First-principles data

r²SCAN+SOC predicts that Ti2HfZn3 (space group P4/mmm) has a unit-cell volume of 96.02 Å³, a number of formula units Z of 1 and a volume per atom of 16.00 Å³.
PET-MAD-S 1.6 (machine-learned potential) predicts that AlGaIn2S6 (space group P1, no. 1) has a unit-cell volume of 241.1 Å³ and a number of formula units Z of 1.
GGA-PBEsol predicts that BaGe3Pt (space group I4mm, no. 107) has a unit-cell volume of 210.9 Å³ and a number of atoms in the cell of 10.
DFT-LDA predicts that Ba2CaSrTe4 (space group P2/m, no. 10) has a unit-cell volume of 292.7 Å³, a number of formula units Z of 1 and a volume per atom of 36.59 Å³.
PET-OMat-S (machine-learned potential) predicts that C2GeSi2Sn (space group I-4m2, no. 119) has a unit-cell volume of 188.1 Å³ and a number of formula units Z of 2.
HSE12 gives BrI2K3 (space group P-3m1, no. 164) a unit-cell volume (Z = 1) of 254.5 Å³.
r²SCAN+rVV10 gives F13Ge2NSc2 (space group P-1, no. 2) a unit-cell volume of 463.7 Å³, a number of formula units Z of 2 and a volume per atom of 12.88 Å³.
rVV10 gives C5H6N4S (space group P21) a unit-cell volume of 669.0 Å³ and a number of atoms in the cell of 64.
GGA-PBEsol predicts that CuTi2 (space group Fd-3m, no. 227) has a unit-cell volume of 1438 Å³, a number of formula units Z of 32 and a volume per atom of 14.98 Å³.
r²SCAN predicts that KSbKr2F6 (space group Fm-3m) has a unit-cell volume of 826.8 Å³, a number of formula units Z of 4 and a volume per atom of 20.67 Å³.
r²SCAN gives Hf2Li2S6U (space group C2/m, no. 12) a unit-cell volume (Z = 2) of 449.0 Å³ and a volume per atom of 20.41 Å³.
r²SCAN gives H4Li2Pt (space group I4/mmm, no. 139) a unit-cell volume (14 atoms) of 132.0 Å³.